Calculated properties

With r2SCAN, we obtain for La2Y4Sn3O2 in I4/mmm a conventional cell volume of 566.7 Å³ and a number of atoms in the cell of 22.